Computed values

r2SCAN+D3(BJ) predicts that a neutral v_S center (site 7 of 8) in Mo2 S8 Ti1 W1 (P3m1) (36-atom supercell, referenced to the pure elements) has a defect formation enthalpy ΔH<sub>f</sub> of 3.43 eV. r2SCAN+D3(BJ)-ATM predicts that SrCaMgTeO6 (Cm) (remark: doubtful) has a hole effective mass (harmonic mean over directions) of 1.820 m_0. isotropic Eliashberg theory in r2SCAN gives RaAg (Cmcm) a superconducting critical temperature T<sub>c</sub> (isotropic Migdal–Eliashberg, r2SCAN) of 0.0 K. r2SCAN predicts that PbMg3Ti4O12 (R-3) has an ε<sub>elec</sub> from r2SCAN of 4.49. optB88-vdW predicts that WSi<sub>2</sub> (tungsten disilicide) (Pnma) (remark: doubtful: it includes the strain energy of another functional's geometry) has a ΔH<sub>f</sub> of -0.22 eV/atom. In experiments on WSi2 (I4/mmm), the formation enthalpy is -91.8 kJ/mol, or -0.317 eV/atom. HSE06 gives Y2MnSbO7 (Imma) an optical dielectric constant of 4.24, a refractive index n of 2.06, a Δn of 0.156, an electronic zero-frequency reflectivity R(0) of 0.120 and an electronic polarizability α<sub>e</sub> of 16.6 Å³ per formula unit. r2SCAN+U gives Ca2BiMnO6 (Cmc21) an average vibrational frequency of the calcium atoms of 209 cm⁻¹, an average vibrational frequency of the bismuth atoms of 115 cm⁻¹, an average vibrational frequency of the manganese atoms of 362 cm⁻¹ and an average vibrational frequency of the oxygen atoms of 400 cm⁻¹. r2SCAN predicts that Ca<sub>2</sub>Cu<sub>5</sub>Al<sub>5</sub> (Pmmm) has a reflectance at 450 nm of 57 %, a reflectance at 550 nm of 58 %, a reflectance at 633 nm of 55 % and a reflectance at 650 nm of 54 %. r2SCAN gives the (110) surface of YCu<sub>2</sub>O<sub>4</sub> (C2/c) (terminated by half a layer of Cu over YO) an electron work function of 5.05 eV. r2SCAN predicts that Pt<sub>5</sub>Se<sub>4</sub> (P2<sub>1</sub>/c) has an avg. distance from Se to its 4 NNs of 2.501 Å. rVV10 predicts that Au<sub>2</sub>Br<sub>3</sub>Cl (Pm) has a N(E) within ~0.2 eV of E<sub>F</sub> of 0.717 states/eV per atom, a G<sub>Hill</sub> of 6.03 GPa, a modulus of elasticity (Hill average) of 16.59 GPa and a Poisson's ratio (Voigt–Reuss–Hill average) of 0.377. r2SCAN with HSE06 band edges predicts that interstitial O in Mg3ZnO4 (Pm-3m) (in the growth that favours it most) (remark: further charges may be stable) has a formation energy for E<sub>F</sub> in the middle of the band gap of 3.55 eV. r2SCAN gives Y<sub>3</sub>WO<sub>6</sub>(BO<sub>3</sub>) (P6<sub>3</sub>) (at 300 K) a cubic force at classical thermal amplitudes (% of harmonic) of 14, a four-phonon scattering as a percentage of all scattering of heat-carrying phonons of 6 and a coherence contribution to lattice thermal conductivity in percent of 20. HISS gives NiAsTe (Pmn21) (on the lattice of NiAsSe) a computed energy band gap of 0.00 eV. r2SCAN+rVV10 with HSE06 band edges gives P-3m1 HfS2(0001) on Fm-3m Li2S(111) a band offset VBM(film) − VBM(substrate) of -0.59 eV and a band offset CBM(film) − CBM(substrate) of -3.07 eV. r2SCAN gives BaSrPd (Imma) a V/N of 42.7 Å^3/atom. HSE06 predicts that CaZn<sub>11</sub> (I4<sub>1</sub>/amd) has a ΔH<sub>f</sub> of -0.17 eV/atom. r2SCAN+rVV10 predicts that LiBaTmCl<sub>6</sub> (P-31c) has a ΔE(VB1–VB2) of 0.00 eV. r2SCAN+rVV10 gives La<sub>6</sub>RhTe<sub>2</sub> (P-62m) a crystal density of 7.26 g cm⁻³. r2SCAN+rVV10 predicts that FrCuPaSe3 (Cmcm) has a magnetization M of 0.00 μ_B/atom. r2SCAN predicts that TiNi<sub>6</sub>Zn<sub>3</sub> (P2<sub>1</sub>/m) has a Ti 3d projected DOS at the Fermi level (states/eV per Ti atom) of 0.62, a Ni 3d projected DOS at the Fermi level (states/eV per Ni atom) of 0.46 and a Zn 3d projected DOS at the Fermi level (states/eV per Zn atom) of 0.011. r2SCAN predicts that Sc<sub>3</sub>Ag<sub>2</sub>Al<sub>4</sub> (C2/m) has a nearest-neighbour Ag–Al distance of 2.58 Å and a nearest-neighbour Sc–Al distance of 2.98 Å. r2SCAN+rVV10 with HSE06 band edges predicts that a WB(001)/WS<sub>2</sub>(0001) stack (remark: this method failed a lab check: a barrier's change between two metals on one substrate) has an n-type barrier height of 0.38 eV and a p-type barrier height of 1.12 eV. r2SCAN gives Cs2Ni3S4 (Fmmm) a V/N of 24.6 Å^3/atom.